First-principles data

Within HSE06, FeSbTe (space group Pnma) (remark: not the ground state; doubtful: it relaxed to a cell whose proportions differ from the given one's by over 8%) is found to have a total magnetic moment per formula unit of 3.00 μB. Within optB88-vdW, MgMn6Sn6 (space group P6/mmm) (remark: other calculations of this phase find no net moment) is found to have a total magnetic moment per formula unit of 13.07 μB. Cs2Sn2O3 (space group Pmmn) was studied in r2SCAN+rVV10, where its total magnetic moment per formula unit equals 0.00 μB.